Calculated properties

formula	space group	system	method	OH adsorption energy E_ads calculated within the random-phase approximation (RPA) [eV]
Rh2ZnGe (110)	No. 225	sites: 1	RPA, on RPBE's structures	0.07